Y<sub>4</sub>AgAl<sub>3</sub> (space group #47); PET-OMAD-S (machine-learned potential); unit cell volume: 182.8 Å³; number of atoms in the cell: 8